Calculated properties

## tetragonal Ga<sub>4</sub>GeS<sub>4</sub> (I-4)
r2SCAN+rVV10 results
mass density: 4.06 g/cm3
signed distance to the hull of all other phases (positive above): 29 meV per atom
atomization energy per atom: 3.83 eV/atom